{"compound": "TbFe2Al10", "space_group": "Cmcm", "method": "DFT (r2SCAN)", "volume of the conventional unit cell [Å³]": 798.7, "number of atoms in the cell": 52}
{"compound": "Cu2Li2MoO4", "space_group": "C2/m", "method": "DFT-PBEsol", "volume of the conventional unit cell [Å³]": 175.8, "number of atoms in the cell": 18}
{"compound": "Sr2Ca2Sb2Te", "space_group": "I4/mmm", "method": "rSCAN", "volume of the conventional unit cell [Å³]": 547.2, "number of atoms in the cell": 14}
{"compound": "TlLaS2", "space_group": "R-3m", "method": "HSEsol", "volume of the conventional unit cell (hexagonal axes) [Å³]": 339.8, "number of formula units Z": 3}
{"compound": "GaBAsSb", "space_group": "Pmm2", "method": "PET-MAD-S 1.6 (machine-learned potential)", "volume of the conventional unit cell (Z = 1) [Å³]": 81.53}
{"compound": "AgYF4", "space_group": "P4/mmm", "method": "DFT (r2SCAN)", "volume of the conventional unit cell (6 atoms) [Å³]": 85.17}
{"compound": "BiMg7Ta16O48", "space_group": "Fmmm", "method": "hybrid DFT (HSE06)", "volume of the conventional unit cell (Z = 4) [Å³]": 3349}
{"compound": "Nowotny–Juza lithium zinc nitride", "method": "vdW-DF-C09", "volume of the conventional unit cell (Z = 4) [Å³]": 115.9}
{"compound": "gamma′-TaCo3", "method": "DFT-PBEsol", "volume of the conventional unit cell [Å³]": 46.23, "number of atoms in the cell": 4, "volume per atom [Å³]": 11.56}
{"compound": "TiRu2Al3", "space_group": "P4/mmm", "method": "DFT-PBEsol", "volume of the conventional unit cell (Z = 1) [Å³]": 84.83}
{"compound": "YHfRhAs2", "space_group": "R3m", "method": "DFT (r2SCAN)", "volume of the conventional unit cell (hexagonal axes, 15 atoms) [Å³]": 316.5}
{"compound": "La2YPd4Ge3", "space_group": "P-4m2", "method": "DFT (r2SCAN)", "volume of the conventional unit cell [Å³]": 208.9, "number of formula units Z": 1, "volume per atom [Å³]": 20.89}
{"compound": "Sn", "space_group": "Cmcm", "method": "PET-OMat-S (machine-learned potential)", "volume of the conventional unit cell [Å³]": 959.1, "number of atoms in the cell": 24}
{"compound": "LaPtPdIn", "space_group": "R3m", "method": "PET-OMat-S (machine-learned potential)", "volume of the conventional unit cell (hexagonal axes) [Å³]": 270.6, "number of formula units Z": 3}
{"compound": "ScTeCl", "space_group": "Pmmn", "method": "rev-vdW-DF2", "volume of the conventional unit cell [Å³]": 170.4, "number of formula units Z": 2}
{"compound": "CrPb2", "space_group": "P6_222", "method": "DFT (r2SCAN)", "volume of the conventional unit cell [Å³]": 234.0, "number of formula units Z": 3, "volume per atom [Å³]": 26.00}